{"compound": "InSb", "method": "LDA", "volume of the conventional unit cell (8 atoms) [Å³]": 265.4}
{"compound": "Ag3Sn5Bi2", "space_group": "P3m1, #156", "method": "r2SCAN+rVV10", "volume of the conventional unit cell (Z = 8) [Å³]": 2326}